Computed values

crystal, space group, case, theory, "c-axis lattice thermal conductivity at 300 K (BTE, PBEsol) [W m⁻¹ K⁻¹]"
Na2ZnS2, Ibam, "temperature: 300, grain: 20", DFT-PBEsol, 1.07